Calculated properties

With DFT (r2SCAN), we obtain for LaIn3 (space group #139) a unit cell volume of 438.9 Å³ and a number of atoms in the cell of 16.

Calculations on Fe5Al6 (space group Immm) with r²SCAN+rVV10 yield a unit cell volume (22 atoms) of 290.0 Å³ and a volume per atom of 13.18 Å³.

With DFT (r2SCAN), we obtain for Ti2NbIn (space group #123) a unit cell volume (4 atoms) of 73.36 Å³.

Calculations on Mn2NiCuSb2 (space group R3m) with PET-OMat-S (machine-learned potential) yield a unit cell volume (hexagonal axes, 18 atoms) of 326.3 Å³.